[DFT (r2SCAN)] PdAl in Pnma: unit cell volume (8 atoms) = 122.1 Å³
[PBE+U] Cu2NiMn3O8 in R-3m: conventional cell volume (hexagonal axes, 42 atoms) = 448.1 Å³, volume per atom = 10.67 Å³